Simulation summary

## monoclinic Ca4 Cu2 Mg3 (space group C2/m)
DFT-r2SCAN results
interband ε2 at 0.5 eV: 110
interband ε2 at 0.75 eV: 47
interband ε2 at 1 eV: 21
interband ε2 at 1.25 eV: 15
interband ε2 at 1.5 eV: 10
interband ε2 at 2 eV: 6.2

## monoclinic As2 K3 O5 Rb1 (space group Cm)
DFT-r2SCAN results
effective mass of electrons: 1.60 mₑ

## Y3Mg2Cu3 (space group P63/mcm)
DFT-r2SCAN results
magnetization: 0.021 T
electron spin polarisation at εF: 2 %

## monoclinic F10 O1 Rb2 Sb2 (space group P21/c)
DFT-r2SCAN results
stiffness matrix element C46: -1.9 GPa

## BiBSe3O9 (space group P21/c)
DFT-HSE06 results
theoretical band-gap energy: 4.72 eV

## trigonal Ga2 Mg2 S5 (space group P-3m1)
DD-r²SCANH with spin-orbit coupling results
theoretical band-gap energy: 2.99 eV

## cubic B1 N1 (space group F-43m), defect pair of a substitutional Mg impurity at the B site and a B vacancy
DFT-HSE06 results
remark: Mg_B–v_B(+1) can rearrange into a lower defect; the host may rearrange around Mg_B–v_B(+1); Mg_B–v_B can rearrange into a lower defect; shallow levels aren't counted
highest stable charge state: 1 e

## Mg3ZnO4 (space group C2/m), -0.8% biaxial strain in the (010) plane
rigid-ion Morse (force field) results
strain energy: 1.352 meV atom⁻¹
avg. in-plane stress (+ = tension): -2.894 GPa

## melt-quenched amorphous hafnium scandium strontium oxide (Sc/(Hf+Sc+Sr) = 0.3, Sr/(Hf+Sc+Sr) = 0.19)
r²SCAN+rVV10 results
remark: a learned potential made the glass
mass density (ρ): 6.896 g/cm³
tensile modulus: 117.994 GPa
average cation coordination number: 6.147
mean bond length: 2.202 angstrom
ΔEf: -3.685 eV per atom

## tetragonal Am1 Cu2 La1 O6 Sr1 (space group I4mm)
DFT-r2SCAN results
energy above the convex hull: 56 meV atom⁻¹
E_coh per atom: 5.39 eV per atom
calculated density: 7.95 g/cm³
SOC-corrected formation energy: -2.423 eV per atom

## Nb3Ba on amorphous ZrO2
r²SCAN with HSE06 band edges results
remark: a learned potential made the glass; doubtful
hole Schottky barrier: 4.354 eV

## LaPd2Al3 (space group P6/mmm)
DFT-r2SCAN results
product of resistivity and electron mean free path along the least favourable axis: 15.8 ×10⁻¹⁶ Ω m²

## Sc2Mg2Zn (space group I4/mmm)
DFT-r2SCAN results
volume dependence of the magnetic moment, ∂ln m/∂ln V: 0.97
B: 54.7 GPa

## monoclinic La1 Li2 Sc1 Te4 (space group P2/m)
DFT-r2SCAN results
frequency of the lowest Γ-point optical mode (negative values denote imaginary frequencies): 47.92 1/cm

## tetragonal Au4 In1 Mn1 (space group P4/mmm)
DFT-r2SCAN results
DOS at the Fermi level (SOC included): 0.29 per eV per atom

## tetragonal Ba2 Np1 S2 Se2 (space group I4/mmm)
r²SCAN+rVV10 results
Ba 5p electron count per atom (filled states): 6.0
band center ε_5p − E_VBM of occupied Ba states: -13.00 eV
Np 6d electron count per atom (filled states): 2.6
Np 5f electron count per atom (filled states): 4.0
band center ε_5f − E_VBM of occupied Np states: -0.78 eV
Se 4p electron count per atom (filled states): 5.0